DFT results

BaTe3O7 in No. 14
functional: r²SCAN
ratio of bulk modulus to shear modulus: 1.91
longitudinal sound velocity: 3.34 km s⁻¹
speed of sound (transverse waves): 1.86 km s⁻¹
average sound velocity: 2.07 km s⁻¹
Debye temperature (ΘD): 241 K
lower limit of lattice thermal conductivity: 0.60 W/mK

CaNi4O8 in No. 166
functional: r²SCAN+U
ratio of bulk modulus to shear modulus: 1.81
longitudinal sound velocity: 6.56 km s⁻¹
speed of sound (transverse waves): 3.70 km s⁻¹
average sound velocity: 4.12 km s⁻¹
Debye temperature (ΘD): 537 K
lower limit of lattice thermal conductivity: 1.5 W/mK

Pt4Cu5Al in No. 2
functional: r²SCAN
remark: metallic, and in good metals electrons carry most of the heat
ratio of bulk modulus to shear modulus: 3.24
longitudinal sound velocity: 4.51 km s⁻¹
speed of sound (transverse waves): 2.11 km s⁻¹
average sound velocity: 2.37 km s⁻¹
Debye temperature (ΘD): 299 K
lower limit of lattice thermal conductivity: 0.87 W/mK

Ca3TeO4Br2 in No. 38
functional: r²SCAN
ratio of bulk modulus to shear modulus: 2.80
longitudinal sound velocity: 3.89 km s⁻¹
speed of sound (transverse waves): 1.91 km s⁻¹
average sound velocity: 2.15 km s⁻¹
Debye temperature (ΘD): 239 K
lower limit of lattice thermal conductivity: 0.60 W/mK